Simulation summary

Al32O45 (R32); HSE; calculated band-gap energy 0.00 eV
tetragonal Ba3 Br1 In1 Se4 (I4/mcm, No. 140), La<sub>Ba</sub> defect, 8h position, fractional coordinates 0.15, 0.65, 0, optimal growth conditions for forming this defect; r2SCAN+rVV10 with HSE06 band edges; E<sub>form</sub> at the VBM (q = +1) -1.26 eV; E<sub>form</sub> at the VBM (q = -1) 4.06 eV
orthorhombic Bi3 Cs6 F20 K1 (Fmm2, No. 42), (100)-oriented surface; r2SCAN+rVV10; surface energy σ 0.03 J/m2
orthorhombic O10 P2 Sn2 Zn1 (Fdd2, No. 43); HSE; calculated band-gap energy 4.71 eV